Task: estimate the r2SCAN+U result for F4 Mn1 O2 Sb1 (P1).
Answer: unit-cell volume 101.5 Å³, number of atoms in the cell 8 and volume per atom 12.69 Å³

Task: estimate the PET-MAD-S 1.6 (machine-learned potential) result for the francium indium sulfide FrInS₂ (C2/c).
Answer: unit-cell volume (16 atoms) 580.1 Å³

Task: estimate the r2SCAN+rVV10 result for C5 Si2 Ti1 W2 (R3m).
Answer: unit cell volume (hexagonal axes, 30 atoms) 354.7 Å³ and volume per atom 11.82 Å³

Task: estimate the GGA-PBEsol result for Hf2ZrNi4Si4 (Immm).
Answer: unit cell volume 302.9 Å³ and number of atoms in the cell 22

Task: estimate the MACE-MPA-0 (machine-learned potential) result for ordered Ta₀.₇₅Nb₀.₂₅Co₂ (Imm2).
Answer: unit-cell volume (48 atoms) 613.9 Å³

Task: estimate the r2SCAN+U result for the chromium titanium oxide CrTiO₅ (Pnma).
Answer: cell volume 380.2 Å³ and number of formula units Z 4

Task: estimate the r²SCAN result for the scandium indium nitride ScIn₂N₃ (Pc).
Answer: cell volume (72 atoms) 1021 Å³

Task: estimate the r²SCAN result for Y2Cu3Si (P21/m).
Answer: volume of the unit cell (Z = 2) 214.3 Å³

Q: What does r2SCAN+rVV10 give for C16H12FNO5S (P-1)?
A: The cell volume (72 atoms) is 740.2 Å³.

Q: What does r2SCAN+D4 give for (NS2Cl4)2(SO4) (C2)?
A: The volume of the conventional unit cell is 802.9 Å³, the number of formula units Z is 2 and the volume per atom is 21.13 Å³.

Q: What does r2SCAN+U give for Ag3Ni2F7 (C2/m)?
A: The conventional cell volume (24 atoms) is 331.7 Å³ and the volume per atom is 13.82 Å³.

Task: estimate the PET-OMAD-S (machine-learned potential) result for the Sr-Mg-Bi compound SrMg₂Bi₂ (P3̄m1).
Answer: conventional cell volume 156.6 Å³ and number of formula units Z 1

Q: What does r²SCAN give for C2 Mg1 O6 Rb1 (C2/c)?
A: The unit cell volume is 533.2 Å³, the number of formula units Z is 4 and the volume per atom is 13.33 Å³.

Q: What does LDA give for B1 N2 Sc1 (P4/mmm)?
A: The volume of the conventional unit cell (Z = 1) is 35.67 Å³.

Q: What does HSE06+D3 give for the cadmium beryllium telluride CdBe₄Te₅ (I4̄m2)?
A: The unit cell volume is 468.6 Å³ and the number of formula units Z is 2.

Q: What does LDA give for the ruthenium silicide RuSi₂ (Fm3̄m)?
A: The cell volume is 176.6 Å³, the number of formula units Z is 4 and the volume per atom is 14.71 Å³.

Task: estimate the r²SCAN result for Sb5 Sc6 Se1 (C2/m).
Answer: volume of the unit cell (Z = 2) 590.5 Å³

Q: What does LDA give for the indium aluminum sulfide InAlS₃ (C2/m)?
A: The unit cell volume is 439.7 Å³ and the number of formula units Z is 4.

Task: estimate the EAM (force field) result for the Au-Cu compound Au₅Cu (Pmmm).
Answer: cell volume V 96.81 Å³ and number of atoms in the cell 6

Task: estimate the HSEsol result for Na2CuAs (Cmcm).
Answer: conventional cell volume (16 atoms) 329.0 Å³

Task: estimate the GGA-PBE result for fcc strontium.
Answer: cell volume (4 atoms) 219.0 Å³ and volume per atom 54.74 Å³

Task: estimate the r2SCANh result for the nickel manganese gallium oxide NiMn₂GaO₆ (P1).
Answer: volume of the unit cell (Z = 1) 95.70 Å³

Task: estimate the GGA-PBE result for Au4In3Sn (Pmm2).
Answer: conventional cell volume 176.8 Å³ and number of atoms in the cell 8

Task: estimate the revPBE result for Cr3Si-type Mo₃Al.
Answer: cell volume V (Z = 2) 123.8 Å³